Calculated properties

| Formula | Space group | Method | Remark | Result |
|---|---|---|---|---|
| Mg2Zn3O5 | R3m, no. 160 | DFT (PBE) | - | volume of the unit cell (hexagonal axes, 30 atoms) 369.5 Å³ |
| HfSBr2 | Immm, no. 71 | r2SCAN+rVV10 | - | volume of the unit cell 222.0 Å³; number of formula units Z 2; volume per atom 27.75 Å³ |
| scheelite-type LuVO4 | I41/a, no. 88 | DFT (r2SCAN) | - | volume of the unit cell 271.4 Å³; number of atoms in the cell 24; volume per atom 11.31 Å³ |
| C10H9N3 | P-1, no. 2 | PET-OMAD-S+D3(BJ) (machine-learned potential) | - | volume of the unit cell 417.3 Å³; number of atoms in the cell 44; volume per atom 9.485 Å³ |
| rock salt GaAs | Fm-3m, no. 225 | DFT (PBEsol) | - | volume of the unit cell (Z = 4) 149.5 Å³; volume per atom 18.69 Å³ |
| Ti2HfMoC4 | C2/m, no. 12 | DFT (r2SCAN) | - | volume of the unit cell 171.3 Å³; number of atoms in the cell 16 |
| Bi4SeTe5 | P2/m | r2SCAN+D3(BJ) | - | volume of the unit cell (10 atoms) 340.0 Å³ |
| CaRe4Si2 | Cmmm, no. 65 | DFT (r2SCAN) | - | volume of the unit cell 236.6 Å³; number of formula units Z 2 |
| ZrTiSe4 | P2/m, no. 10 | r2SCAN+D3(BJ) | - | volume of the unit cell (6 atoms) 142.0 Å³ |
| FeCo4Zn5 | P4/mmm | DFT (PBEsol) | doubtful: it relaxed to a cell whose proportions differ from the given one's by over 8% | volume of the unit cell 116.6 Å³; number of formula units Z 1 |
| Pb2Mn2S3Te | Pm | hybrid DFT (HSE06) | - | volume of the unit cell (8 atoms) 224.6 Å³ |
| AuPdNi2 | I-4m2, no. 119 | EAM (force field) | - | volume of the unit cell (8 atoms) 108.9 Å³ |
| uvarovite (Ca3Cr2Si3O12) | - | RPBE | - | volume of the unit cell 1834 Å³; number of atoms in the cell 160; volume per atom 11.46 Å³ |
| Si5Ge6C | Pm, no. 6 | DFT (PBEsol) | - | volume of the unit cell 234.6 Å³; number of atoms in the cell 12; volume per atom 19.55 Å³ |
| InGa6P7 | I-4m2 | hybrid DFT (HSE06) | - | volume of the unit cell (28 atoms) 588.9 Å³ |
| Ba2HfSe4 | I4/mmm | DFT (PBEsol) | - | volume of the unit cell (Z = 2) 421.5 Å³ |